formula	space group	method	result
FrTl₃Cl₄	No. 65	r²SCAN+rVV10	field gradient Vzz (Fr) 7.11 ×10²¹ V/m²; field gradient's asymmetry (Fr) 0.76
Ca₃Zr₂TaN₆	No. 12	r2SCAN meta-GGA	field gradient Vzz (Zr) 2.42 ×10²¹ V/m²; field gradient's asymmetry (Zr) 0.05; quadrupole coupling size (Zr) 10.3 MHz; highest NQR line (Zr) 3.09 MHz; field gradient Vzz (Ta) 1.46 ×10²¹ V/m²; field gradient's asymmetry (Ta) 0.24